| compound | symmetry | system | functional | result |
|---|---|---|---|---|
| MgAg2Al2 | C2/m | +3.6% biaxial strain in the (001) plane, other dimensions held | r2SCAN+SOC | N(E) within ~0.2 eV of EF 0.233 states/eV per atom; average in-plane stress (tensile positive) 6.553 GPa |
| trigonal HfSe2 | P-3m1, #164 | - | r2SCAN+rVV10 | a-axis lattice thermal conductivity at 300 K (r2SCAN, phonon BTE) 11.35 W/m·K; lattice thermal conductivity along the b axis at 300 K (BTE, r2SCAN) 11.35 W/m·K; c-axis lattice thermal conductivity at 300 K from the Boltzmann transport equation with r2SCAN 2.16 W/m·K; phonon MFP at 50% of cumulative κL at 300 K from the Boltzmann transport equation with r2SCAN 69.0 nm; average lattice thermal conductivity κL at 300 K without isotope scattering (Boltzmann transport equation, r2SCAN) 8.37 W/m·K; relative weight of four-phonon processes in the scattering of heat-conducting phonons at 300 K (r2SCAN Boltzmann transport) 6.6 % |